| Formula | Symmetry | Method | Result |
|---|---|---|---|
| CHfSeZr | P$\bar{6}$m2 | HSE06 | unit cell volume (Z = 2) 128.1 Å³ |
| AtCd$_2$P | I$\bar{4}$2d | r2SCAN+rVV10 | unit cell volume 521.8 Å³; number of formula units Z 4 |
| TiTaSb | I4/mmm | r2SCAN | unit cell volume (12 atoms) 233.3 Å³ |
| hexagonal Na3Bi | P63/mmc | r2SCAN | volume of the unit cell (Z = 2) 235.6 Å³ |
| ordered Hf$_{0.5}$Ti$_{0.5}$O$_2$ | I$\bar{4}$m2 | PBE+U | unit cell volume 157.6 Å³; number of atoms in the cell 12 |
| Sc-Zn-Ga compound Sc$_2$ZnGa | Fm$\bar{3}$m | r2SCAN | volume of the conventional unit cell 296.1 Å³; number of atoms in the cell 16; volume per atom 18.51 Å³ |
| Lu-Pd compound LuPd$_3$ | Pm$\bar{3}$m | r2SCAN | conventional cell volume 66.40 Å³; number of atoms in the cell 4; volume per atom 16.60 Å³ |
| ThNi2B2C | Fmmm | r2SCAN | unit cell volume (Z = 4) 274.9 Å³ |
| cesium potassium selenide CsKSe | F$\bar{4}$3m | PBEsol | cell volume V (12 atoms) 510.3 Å³; volume per atom 42.53 Å³ |
| ordered InP$_{0.25}$As$_{0.25}$Sb$_{0.5}$ | I$\bar{4}$2m | PBEsol | cell volume V (32 atoms) 977.3 Å³; volume per atom 30.54 Å³ |
| lanthanum indium bismuth selenide LaIn$_2$BiSe$_4$ | P2/m | HSE06 | volume of the conventional unit cell (8 atoms) 245.2 Å³; volume per atom 30.65 Å³ |
| titanium germanide Ti$_2$Ge$_3$ | Cmce | r2SCAN | conventional cell volume (40 atoms) 670.8 Å³ |
| manganese fluoride Mn$_4$F$_{11}$ | P1 | r2SCAN+U | unit cell volume 214.8 Å³; number of formula units Z 1 |
| CsAuC2 | P4/mmm | PET-MAD-S 1.6 (machine-learned potential) | unit cell volume 119.3 Å³; number of formula units Z 1 |
| P$_{10}$Si$_7$Sr | P1 | r2SCAN | unit-cell volume 366.7 Å³; number of atoms in the cell 18 |
| GaIn3N4 | P3m1 | SCAN | cell volume V 116.1 Å³; number of formula units Z 1; volume per atom 14.51 Å³ |